Simulation summary

crystal, symmetry, case, functional, remark, result
trigonal WNbHfC3, P3m1, -, vdW-DF2, doubtful: it includes the strain energy of another functional's geometry, energy of formation -0.4 eV/atom
RbCdAsBr3Cl3, P1, -, rev-vdW-DF2, -, mean electron mass 1.15 m_e
orthorhombic Ru3Y2Ge5, Ibam, -, r2SCAN, -, elastic constant (C44) 91.6 GPa; elastic constant (C55) 58.9 GPa; elastic constant (C66) 72.3 GPa
artroeite (PbAlO2H2F3), -, -, r2SCAN+rVV10 and r2SCAN, -, strongest infrared line 3497 cm-1; strongest infrared line's intensity 1844 km/mol; total infrared intensity 6045 km/mol; highest polar longitudinal frequency 3565 cm-1
tetragonal RhIrBa2As2F2, P-4m2, -, PBEsol+DMFT, -, largest lasting moment of a d shell in the paramagnet 0.122 μB; largest instantaneous moment of a d shell 1.094 μB; mass enhancement of the quasiparticles 1.042
orthorhombic Sn2In6Ag2AuCu5, Fmm2, +1.2% biaxial strain in the (010) plane, r2SCAN, -, lattice constant a 7.306 Å; lattice constant b 8.341 Å; lattice constant c 20.28 Å; density 8.905 g/cm³; mean distance to the nearest neighbour 2.677 Å; shortest distance from Ag to its first shell of neighbours 2.673 Å
trigonal Sn3Sr9N2, P-3m1, -, r2SCAN, "without scattering by electrons or spins; metallic, and in good metals electrons carry most of the heat; the lattice part leaves out scattering by electrons, so may be too high", lattice thermal conductivity along a at 300 K by the Boltzmann equation in r2SCAN 1.23 W/(m K); lattice thermal conductivity along b at 300 K by the Boltzmann equation in r2SCAN 1.23 W/(m K); lattice thermal conductivity along c at 300 K by the Boltzmann equation in r2SCAN 1.02 W/(m K); mean lattice thermal conductivity with one isotope of each element at 300 K by the Boltzmann equation in r2SCAN 1.16 W/(m K); lattice thermal conductivity in its best direction at 300 K by the Boltzmann equation in r2SCAN 1.23 W/(m K)
orthorhombic ZrLiNO, Pmmn, -, SevenNet-l3i5+D3(BJ) (machine-learned potential), doubtful: the cell is unstable against strain in DFT, bulk modulus 127 GPa
Bi2Ti2O7, P31, -, r2SCANh, -, volume 13 Å³/atom
tetragonal RhNiCaGe2, I-4m2, -, r2SCAN, -, shear modulus 47.3 GPa; Young's modulus 123 GPa; Poisson ratio 0.30; density 6.73 g/cm³; hydrostatic bulk modulus 102 GPa; universal anisotropy index 0.31
monoclinic PtLa6Se5, C2/m, -, r2SCAN+rVV10, -, elastic constant (C44) 42.4 GPa; elastic constant (C55) 46.5 GPa; elastic constant (C66) 34.5 GPa; elastic constant (C15) -15.2 GPa; elastic constant (C25) 17.0 GPa; elastic constant (C35) 1.1 GPa
tetragonal GaCoMg2Sr, P4/mmm, -, r2SCAN+SOC, -, "orbital moments (spins along c, Co) 0.047 μB"